## zeta-Mn2N, 300 K
r2SCAN meta-GGA results
remark: These force constants put the top of the spectrum at 523 cm⁻¹, where frozen waves give 577, so the fit is doubtful
median free path (heat carriers): 30 nm
median speed (heat carriers): 2.9 km/s
median lifetime (heat carriers): 12 ps

## YHf3Rh4 (space group R-3m)
r2SCAN meta-GGA results
nearest neighbours (Hf–Rh): 2.61 Å
nearest neighbours (Y–Rh): 3.05 Å